Simulation summary

## NaAcTe<sub>2</sub>O<sub>8</sub> [I-4]
HSE06 results
calculated direct band gap: 4.29 eV
calculated E<sub>g</sub> (with SOC): 4.25 eV
calculated lowest direct energy gap with spin–orbit effects: 4.25 eV

## Mn2TeO6 [P42/mnm]
HSE06 results
calculated direct band gap: 2.51 eV
calculated E<sub>g</sub> (with SOC): 2.50 eV